First-principles data

Calculations on triclinic Mo₄O₁₅Pr₂ (space group P1̄) with r2SCAN yield a unit cell volume of 654.8 Å³ and a number of atoms in the cell of 42. Calculations on B2 CaPd with SevenNet-0 (machine-learned potential) yield a unit cell volume of 44.11 Å³, a number of atoms in the cell of 2 and a volume per atom of 22.06 Å³. Calculations on monoclinic AsGaInSb (space group Pm) with PBE yield a unit cell volume of 239.4 Å³ and a number of formula units Z of 2. Calculations on hexagonal As₂GaTi₆ (space group P6̄2m) with PET-OMat-S (machine-learned potential) yield a unit cell volume (Z = 1) of 147.3 Å³. With PBEsol, we obtain for monoclinic In₄LaNaNi₄ (space group P2/m) a unit cell volume of 198.0 Å³ and a number of formula units Z of 1. With r2SCAN, we obtain for monoclinic CuO₄PTl (space group C2/c) a unit cell volume (Z = 8) of 837.8 Å³. Calculations on Mg5S4Te (space group I-4m2) with LDA yield a unit cell volume of 484.4 Å³ and a number of formula units Z of 2. Calculations on tetragonal Cr₃MoTi₂ (space group P4/mmm) with BEEF-vdW yield a unit cell volume (Z = 1) of 83.08 Å³. With PBE+D3(BJ), we obtain for Al2SeS (space group P3m1) a unit cell volume of 367.9 Å³ and a number of formula units Z of 4. With LDA, we obtain for CdHg5Te6 (space group P3m1) a unit cell volume (Z = 1) of 406.6 Å³. With PET-OMat-S (machine-learned potential), we obtain for Suzuki phase Cl₈MnNa₆ a unit cell volume (60 atoms) of 1454 Å³. Calculations on trigonal SSe₇TiZr₃ (space group P3m1) with vdW-DF-cx yield a unit cell volume of 284.8 Å³ and a number of atoms in the cell of 12. Calculations on In2SnC (space group P63/mmc) with optPBE-vdW yield a unit cell volume of 167.8 Å³, a number of atoms in the cell of 8 and a volume per atom of 20.97 Å³. With r2SCAN, we obtain for tetragonal Al₂CuLiTe₄ (space group I4̄) a unit cell volume (16 atoms) of 456.8 Å³. With HSE06, we obtain for monoclinic Al₁₁InSb₁₂ (space group Cm) a unit cell volume (48 atoms) of 1117 Å³. With rev-vdW-DF2, we obtain for monoclinic hafnium trisulphide (space group P2₁/m) a unit cell volume (8 atoms) of 163.3 Å³ and a volume per atom of 20.42 Å³. Calculations on rhombohedral Ba₄O₁₂SnTi₃ (space group R3m) with MACE-MPA-0 (machine-learned potential) yield a unit cell volume (hexagonal axes, Z = 3) of 824.0 Å³. Calculations on orthorhombic MnNiSi with r2SCAN yield a unit cell volume (12 atoms) of 143.8 Å³. Calculations on Cr2HfCN2 (space group I4/mmm) with PET-OMat-S (machine-learned potential) (remark: not the ground state) yield a unit cell volume (12 atoms) of 124.4 Å³. With PBEsol, we obtain for rhombohedral barium metastannate (space group R3̄) a unit cell volume (hexagonal axes) of 480.5 Å³, a number of formula units Z of 6 and a volume per atom of 16.02 Å³. Calculations on orthorhombic dineodymium tritelluride (space group Pnma) with AM05 yield a unit cell volume (20 atoms) of 629.2 Å³. Calculations on Nb2O3 (space group C2/c) with r²SCANh yield a unit cell volume of 224.0 Å³ and a number of formula units Z of 4. With PET-OMat-S (machine-learned potential), we obtain for rhombohedral CuGa₂LaPt₄ (space group R3̄m) a unit cell volume (hexagonal axes, 24 atoms) of 427.6 Å³. Calculations on SrFe2C2 (space group I4/mmm) with r2SCAN yield a unit cell volume of 129.8 Å³, a number of atoms in the cell of 10 and a volume per atom of 12.98 Å³. Calculations on La3Ni7Al2 (space group R-3m) with r2SCAN yield a unit cell volume (hexagonal axes, Z = 3) of 575.3 Å³. With LDA, we obtain for tetragonal ScSiZn₂ (space group P4/mmm) a unit cell volume of 59.36 Å³ and a number of atoms in the cell of 4. With r²SCAN+rVV10, we obtain for cubic Ru₂SbSc (space group Fm3̄m) a unit cell volume (Z = 4) of 253.1 Å³. Calculations on tetragonal AlGaP₂ (space group P4̄m2) with PBEsol+D3 yield a unit cell volume of 81.13 Å³ and a number of formula units Z of 1. Calculations on RaZnTe2 (space group I-4m2) with r2SCAN yield a unit cell volume of 275.6 Å³ and a number of atoms in the cell of 8. With r2SCAN, we obtain for tetragonal La₂MgZn (space group P4/mmm) a unit cell volume of 115.4 Å³ and a number of atoms in the cell of 4. With BEEF-vdW, we obtain for tetragonal HgNa₂S₂ (space group I4/mmm) a unit cell volume (10 atoms) of 268.6 Å³. Calculations on cubic BIr₆Zr₂ (space group Fm3̄m) with r2SCAN yield a unit cell volume of 526.0 Å³ and a number of formula units Z of 4.